Computed values

compound  symmetry  system  theory  average linear-response Hubbard U [eV]  average intersite interaction V with the ligands from linear-response theory [eV]  d-state share of the valence band edge calculated with PBEsol+U+V [%]
FeTi2O2(PO4)2  P21/c  element: Fe  PBEsol+U+V  7.62  1.07  16